We ran r²SCAN on MoTcO5 in C2/c and found that its cell volume (28 atoms) is 411.3 Å³ and its volume per atom is 14.69 Å³.

When RbMgSbBr6 in #149 is calculated with PET-OMat-S (machine-learned potential), the cell volume (Z = 1) is 347.8 Å³.

When MgInAlO4 in #160 is calculated with PBEsol, the cell volume (hexagonal axes, 21 atoms) is 234.6 Å³ and the volume per atom is 11.17 Å³.

When LaNi4Al in Cmmm is calculated with r²SCAN, the cell volume (Z = 2) is 175.5 Å³.

When ZrO2 in #87 is calculated with PBE, the cell volume (Z = 8) is 395.8 Å³.

When LaZrCo2Ge2 in #164 is calculated with PBEsol, the cell volume is 107.1 Å³ and the number of formula units Z is 1.

When Li6CaCl8 in #225 is calculated with r²SCAN, the cell volume is 1140 Å³, the number of atoms in the cell is 60 and the volume per atom is 19.00 Å³.

We ran PBEsol on PtAl7 in #12 and found that its cell volume is 247.0 Å³ and its number of formula units Z is 2.

When Sr2PtNiO6 in #148 is calculated with PBEsol, the cell volume (hexagonal axes) is 348.0 Å³ and the number of formula units Z is 3.

When Zn6MnO8 in #225 is calculated with r²SCAN, the cell volume is 613.8 Å³ and the number of formula units Z is 4.

When Li2Sr2PAs in P-6m2 is calculated with PBEsol, the cell volume is 134.8 Å³ and the number of formula units Z is 1.

We ran PBE on In5P2As2Sb in #119 and found that its cell volume is 591.7 Å³ and its number of atoms in the cell is 20.

We ran r²SCAN on MnPdGe2 in #36 and found that its cell volume is 2765 Å³ and its number of formula units Z is 40.

When YTi6Rh3 in #129 is calculated with r²SCAN, the cell volume (40 atoms) is 686.0 Å³.

We ran r²SCAN+rVV10 on GeIrF8 in #152 and found that its cell volume (Z = 3) is 356.1 Å³.

We ran rev-vdW-DF2 on In6Te2Se3S in #156 and found that its cell volume (12 atoms) is 374.6 Å³.

When thortveitite-type Sc2Si2O7 is calculated with CHGNet 0.3.0 (machine-learned potential), the cell volume (Z = 2) is 260.0 Å³.

We ran HSE06 on Ag2ZnSiS4 in I-42m and found that its cell volume is 336.4 Å³, its number of atoms in the cell is 16 and its volume per atom is 21.02 Å³.

We ran r²SCAN on YLu3Co4C4 in #121 and found that its cell volume (Z = 2) is 346.2 Å³.

We ran PBE+D3(BJ) on Bi2OSeTe in #160 and found that its cell volume (hexagonal axes, Z = 3) is 372.5 Å³.

When K2Cu2SnTe4 in #42 is calculated with HSE06, the cell volume (Z = 4) is 1092 Å³ and the volume per atom is 30.33 Å³.

When BaMgS2O8 in #148 is calculated with r²SCAN+D4, the cell volume (hexagonal axes) is 450.5 Å³ and the number of atoms in the cell is 36.

We ran r²SCAN-L on YIn3AlN5 in #160 and found that its cell volume (hexagonal axes, Z = 3) is 455.0 Å³ and its volume per atom is 15.17 Å³.

When CsRbCa2H6 in #225 is calculated with LDA, the cell volume is 699.7 Å³ and the number of formula units Z is 4.

When Mo2As2P in #8 is calculated with MACE-MPA-0 (machine-learned potential), the cell volume (Z = 4) is 333.1 Å³ and the volume per atom is 16.66 Å³.

We ran SevenNet-l3i5 (machine-learned potential) on SnSb3 in #166 and found that its cell volume (hexagonal axes) is 761.0 Å³ and its number of formula units Z is 6.

We ran r²SCAN+rVV10 on Rb2AuTaS4 in #70 and found that its cell volume is 1826 Å³ and its number of formula units Z is 8.

When Cs3K3Sb2 in #166 is calculated with r²SCAN, the cell volume (hexagonal axes, 24 atoms) is 1391 Å³ and the volume per atom is 57.97 Å³.

When HgGaS2Cl in #36 is calculated with r²SCAN+rVV10, the cell volume is 475.4 Å³ and the number of formula units Z is 4.

When CdHgOSe in #29 is calculated with PBEsol, the cell volume (Z = 4) is 338.3 Å³.

We ran r²SCAN+rVV10 on Ba2SnS4 in #14 and found that its cell volume (28 atoms) is 804.2 Å³.

We ran r²SCAN+U on Li4PbMnO6 in C2/c and found that its cell volume (Z = 4) is 463.7 Å³.